Calculated properties

crystal & space group & experiment & theory & result \\
\hline
Li & Fm-3m & Li (Im-3m): bulk modulus = 11.5 GPa (compressibility) & rVV10 & bulk elastic modulus 15 GPa \\
Br1 N1 Sr2 & R-3m, No. 166 & - & r2SCAN with independent particles and HSE06's gap, at 589 nm & birefringence Δn at 589 nm for a photon energy below the direct gap 0.024; index of refraction at λ = 589 nm (if hν is below the direct bandgap) 2.21 \\
CsCl-type CoGa & - & a = 2.875 Å (B2) & PBEsol & mass per unit volume 9.329 g/cc; average nearest-neighbor distance 2.459 Å; a-axis lattice constant 2.840 Å; mean bond length between the Co site and its 8 nearest neighbours 2.459 Å \\
Hf2NiRh4Pt & P4/mmm & - & r2SCAN & mass per unit volume 14.33 g/cc; decomposition energy (negative if stable) 3 meV atom⁻¹; atomization energy per atom 6.42 eV atom⁻¹; DOS at EF 0.64 per eV per atom \\
N4 Nb1 Sc2 V1 & P-6m2, No. 187 & - & HSE06 & computed band gap 0.15 eV \\
Gd2Co2GeC & Immm & - & r2SCAN & E_f -0.43 eV atom⁻¹ \\
FeOsIr & Amm2 & - & r2SCAN & mass per unit volume 18.04 g/cc; atomization energy per atom 6.62 eV atom⁻¹; DOS at EF 0.644 per eV per atom \\
Cd3 F8 Pb1 & Pm-3m, No. 221 & - & PBEsol & average volume per atom 14.0 Å³/atom \\
Li4Mg4Si3 & Immm & - & r2SCAN & average volume per atom 17.6 Å³/atom \\
Ni1 Sr1 & P63/mmc, No. 194 & - & r2SCAN & shear modulus 15 GPa; elastic modulus 38 GPa \\
Ca1 Cs2 F5 Na1 & Imma, No. 74 & - & r2SCAN & E_f -3.32 eV atom⁻¹ \\
AgAuCl4 & C2/c & - & r2SCAN, averaged at 300 K & ⟨mh*⟩ 3.34 m_e \\